Computed values

According to PBE+D3(BJ), 1T-SnSe2 in P-3m1 has a volume of the unit cell of 76.41 Å³ and a number of atoms in the cell of 3.
According to DFT-PBEsol, Ag2ZnAsS4 in I-4 has a volume of the unit cell of 345.3 Å³ and a number of atoms in the cell of 16.
According to DFT-PBE, FeIr3 in Pm-3m (remark: not the ground state) has a volume of the unit cell of 56.04 Å³ and a number of formula units Z of 1.
At the DFT-r2SCAN level, Mg6S4SeTe in Cm shows a volume of the unit cell of 597.5 Å³, a number of atoms in the cell of 24 and a volume per atom of 24.90 Å³.
According to r²SCAN+rVV10, (ClOF3)(ClF3) in P2_12_12_1 has a volume of the unit cell (Z = 4) of 541.4 Å³.
According to DFT-r2SCAN, ScFe6Sn6 in P6/mmm has a volume of the unit cell (13 atoms) of 222.3 Å³.
According to MACE-MPA-0 (machine-learned potential), Ti2Sn2O7 in C2/m has a volume of the unit cell of 334.5 Å³ and a number of atoms in the cell of 22.
At the optB88-vdW level, SnReS4 in P2/m shows a volume of the unit cell of 125.2 Å³ and a number of formula units Z of 1.
At the DFT-PBEsol level, In2GeSnO7 in Cm shows a volume of the unit cell of 303.8 Å³, a number of formula units Z of 2 and a volume per atom of 13.81 Å³.
According to r²SCAN+D3(BJ)-ATM, V6AlSn in P-3 has a volume of the unit cell of 341.9 Å³ and a number of formula units Z of 3.
At the DFT-PBEsol level, ZrHfSiGe in Pmmm shows a volume of the unit cell of 71.64 Å³ and a number of formula units Z of 1.
According to DFT-HSE06, ScIr2In in Fm-3m has a volume of the unit cell (Z = 4) of 263.2 Å³.
According to PET-OMat-S (machine-learned potential), RuRhPtAl in F-43m has a volume of the unit cell (Z = 4) of 232.7 Å³.
At the DFT-r2SCAN level, AcS2 in P2_1/c shows a volume of the unit cell (12 atoms) of 307.8 Å³.
At the r²SCAN+rVV10 level, KGa3F8 in P4/nmm shows a volume of the unit cell of 326.4 Å³, a number of formula units Z of 2 and a volume per atom of 13.60 Å³.
At the DFT-PBEsol level, rutile stannic oxide shows a volume of the unit cell (Z = 2) of 73.44 Å³.